Calculated properties

When HfP₂ScTi₂ in No. 107 is calculated with DFT-PBEsol, the resistivity–mean free path product in the basal plane is 10.13 10⁻¹⁶ Ω m², the ρ0 × λ (∥ c) is 24.16 10⁻¹⁶ Ω m², the Hill-averaged Poisson ratio is 0.247, the isotropic aggregate VP is 6.282 km/s, the isotropic aggregate VS is 3.639 km/s and the elastic-constant Debye temperature TD is 479.3 K.
We ran DFT (r2SCAN) on VWP2 in P-3m1 and found that its resistivity–mean free path product in the basal plane is 17.11 10⁻¹⁶ Ω m² and its ρ0 × λ (∥ c) is 9.117 10⁻¹⁶ Ω m².